Calculated properties

Compound	Space group	Method	Result
InSiSe3	No. 148	DFT-r2SCAN	magnetic moment 0.0 Bohr magnetons per atom
PaIn	P4/mmm	DFT-r2SCAN	formation energy per atom -0.1 eV atom⁻¹
Zr3Pt4Zn2	C2/m	DFT-r2SCAN	interband ε2 at 0.5 eV 58; interband ε2 at 0.75 eV 53; interband ε2 at 1 eV 39; interband ε2 at 1.25 eV 31; interband ε2 at 1.5 eV 25; interband ε2 at 2 eV 18
Sm2SiAt2	No. 166	r2SCAN+rVV10 shifted to the HSE06 gap	static refractive index n(0) 3.82; ε∞ 14.6; real refractive index (589 nm) 2.30; zero-frequency electronic birefringence Δn(0) 1.189; optical anisotropy Δn (589 nm) 1.461; photon energy at which the direct absorption coefficient reaches 1 μm⁻¹ 0.67 eV